Calculated properties

RuCaSrH6 (F-43m, no. 216) by r²SCAN => conventional cell volume 405.4 Å³, number of formula units Z 4
Hg2CdMgS4 (I-42m, no. 121) by SOGGA11 => conventional cell volume 437.3 Å³, number of atoms in the cell 16, volume per atom 27.33 Å³
ThTeSeI2 (C2/m) by r²SCAN+rVV10 => conventional cell volume 768.4 Å³, number of formula units Z 4, volume per atom 38.42 Å³
PtCdMgO4 (P4122, no. 91) by r²SCAN => conventional cell volume 339.9 Å³, number of formula units Z 4, volume per atom 12.14 Å³
CeZnIn (P63/mmc) by SevenNet-l3i5 (machine-learned potential) => conventional cell volume 141.7 Å³, number of formula units Z 2
PdAu (Fd-3m) by MACE-MPA-0 (machine-learned potential) => conventional cell volume 533.1 Å³, number of atoms in the cell 32, volume per atom 16.66 Å³
Cs2LuGaO4 (P1) by r²SCANh => conventional cell volume 1203 Å³, number of formula units Z 7
Li6Cl4IBr (Cmmm, no. 65) by PBEsol+D3(BJ) => conventional cell volume 426.1 Å³, number of formula units Z 2, volume per atom 17.76 Å³
La3SbBi2 (Immm) by PBEsol => conventional cell volume (Z = 2) 416.1 Å³
Hf2GeO6 (Immm, no. 71) by PBE => conventional cell volume (Z = 2) 188.2 Å³
CoSc5 (C2/m, no. 12) by r²SCAN => conventional cell volume 258.5 Å³, number of formula units Z 2
Pb2Ni3S2 (R-3m, no. 166) by PET-OMAD-S (machine-learned potential) => conventional cell volume (hexagonal axes) 362.4 Å³, number of atoms in the cell 21
Ag2KF4 (I4/mmm, no. 139) by r²SCAN+rVV10 => conventional cell volume 228.5 Å³, number of atoms in the cell 14
PdBa2TeO6 (Fm-3m, no. 225) by r²SCAN => conventional cell volume 568.4 Å³, number of atoms in the cell 40
Pd4CaSi3 (P21/m, no. 11) by r²SCAN => conventional cell volume 265.1 Å³, number of atoms in the cell 16
InSb-I by PBEsol => conventional cell volume (8 atoms) 277.4 Å³, volume per atom 34.67 Å³